compound	space group	system	method	remark	result
EuMgNiH4	P213	-	DFT (r2SCAN)	-	E above hull 0.0 meV per atom; cohesive energy per atom 3.04 eV per atom; volumetric mass density 5.09 g/cm^3
Rb2MgPd2O6	C2/m	-	DFT (r2SCAN)	-	average partial charge on rubidium by Bader partitioning 0.86 e; average partial charge on magnesium by Bader partitioning 1.75 e; average partial charge on palladium by Bader partitioning 1.43 e; average partial charge on oxygen by Bader partitioning -1.06 e
LaCu2BiO2Se2	P4mm	ε_biax = +1.5% in the (100) plane	MACE-MPA-0 (machine-learned potential)	-	V/N 18.5 A^3/atom
HfZr2Se3Te3	-	tellurium-site bromine (site 3 of 3) in a sheet, 1 out of 9	r2SCAN+SOC	doubtful	density of electronic states g(E) within roughly 0.4 eV on either side of the Fermi level 0.255 states/eV per atom